crystal & space group & system & method & remark & result & expt. \\
\hline
ordered Hg0.4Zn0.6Se0.8Te0.2 & R3m, no. 160 & at 6 GPa & r2SCAN50 & - & theoretical E_gap 3.13 eV & - \\
BaSr2Mg3 & P4/mmm & - & DFT (r2SCAN) & - & shortest Sr–Mg bond length 3.62 Å; shortest Ba–Mg bond length 3.79 Å & - \\
Na1 O6 Si2 V1 & C2/c, no. 15 & - & r2SCAN+U & - & phonon cut-off frequency ν_max 1149 cm-1; highest LO phonon frequency at Γ 1149 cm-1; mean vibrational frequency 479 cm-1; Debye temperature from the first moment of the phonon density of states 919 K; largest phonon band gap 108 cm-1; phonon zero-point energy EZP 89.1 meV per atom & - \\
Y5Ge3 & I4/mcm & - & DFT (r2SCAN) & - & Y 4d partial density of states at the Fermi level per eV per Y atom 0.89; Ge 4s partial density of states at the Fermi level per eV per Ge atom 0.009; Ge 4p partial density of states at the Fermi level per eV per Ge atom 0.13 & - \\
F6 Se1 Sr1 & Fm-3m, no. 225 & - & DFT (r2SCAN) & - & energy above the convex hull 116 meV per atom; atomisation energy per atom 3.80 eV/atom; D_calc 2.83 g/cm3 & - \\
Hf0.62Ti0.38Ox glass & - & - & r2SCAN+rVV10 & a learned potential made the glass & high-frequency dielectric constant ε∞ 4.72; static dielectric constant κ 22.1 & - \\
TiCuAu & P6/mmm & 2 + 2 superlattice & SCAN+rVV10 & - & E_f -0.29 eV/atom & - \\
ordered AlSb0.5As0.5 & P4/mmm, no. 123 & +2.4% uniaxial strain along [110], other dimensions held & PET-OMat-S (machine-learned potential) & - & wavenumber of the lowest-lying optical phonon at the Brillouin zone centre (negative if imaginary) -99.60 cm-1 & - \\
Cr1 O6 Sb1 Ti1 & P42nm, no. 102 & - & r2SCAN+U & without scattering by spins & lattice thermal conductivity along the a axis at 300 K from the Boltzmann transport equation with r2SCAN+U 20.93 W m-1 K-1; r2SCAN+U phonon thermal conductivity in the b direction at 300 K from the Boltzmann transport equation 20.93 W m-1 K-1; c-axis lattice thermal conductivity at 300 K from the Boltzmann transport equation with r2SCAN+U 23.51 W m-1 K-1; largest principal value of the r2SCAN+U BTE lattice thermal conductivity tensor at 300 K 23.51 W m-1 K-1; average κL at 300 K without isotope scattering (r2SCAN+U, phonon BTE) 22.07 W m-1 K-1 & - \\
C5HN7 & P21/c & - & r2SCAN+rVV10 & - & energy above the convex hull 446 meV per atom; atomisation energy per atom 5.35 eV/atom; D_calc 1.58 g/cm3 & - \\
Al1 Co2 Ta1 & Fm-3m, no. 225 & -1.5% uniaxial strain along [110] & TPSS & - & net magnetic moment μ 0.50 μB per atom & unstrained Al1 Co2 Ta1 (L2_1, Fm-3m): saturation moment per atom = 0.375 μB \\
layered hexagonal MgMoN2 & - & - & derived from DFT (r2SCAN) & - & r2SCAN mean-field band gap underlying one-shot GW 0.82 eV & - \\
Ba2PtZrO6 & Fm-3m & holes & HSE06 + SOC & - & (S²σ/τ)_max at T = 300 K 16 ×10¹⁰ W/(m K² s); (S²σ/τ)_max at T = 600 K 30 ×10¹⁰ W/(m K² s); (S²σ/τ)_max at T = 900 K 35 ×10¹⁰ W/(m K² s) & - \\
Ir1 Nb5 & Cmmm, no. 65 & - & hybrid DFT (HSE06) & - & D(E) averaged from about 0.2 eV below to about 0.2 eV above EF 0.433 states/eV per atom & - \\
Au2 Ca2 In3 Mg1 & Cm, no. 8 & - & DFT (r2SCAN) & - & Bader partial charge averaged over Ca sites 1.39 e; Bader partial charge averaged over Mg sites 1.44 e; Bader partial charge averaged over Au sites -1.76 e; Bader partial charge averaged over In sites -0.23 e & - \\
Mn1 Si1 & P21/c, no. 14 & - & DFT (r2SCAN) & - & net magnetic moment μ 0.96 μB per atom & Mn1 Si1 (B20, P213): saturation moment per atom = 0.2 μB (spontaneous moment per Mn; helimagnetic in zero field) \\